Formula & Space group & Method & Remark & Result \\
\hline
C14H12CoN2O10 & P-1, no. 2 & rVV10 & - & net moment per formula unit 3.00 μB \\
LiCo2AsO6 & C2/m & r²SCAN & - & total spin moment 0.00 μB per formula unit \\
CrSb2 & Pnnm & HSEsol & in its own antiferromagnetic order & net moment 0.00 μB/formula unit \\
Fe11Co7Al2 & P-4m2 & r²SCAN & - & magnetic moment 39.81 μB per formula unit \\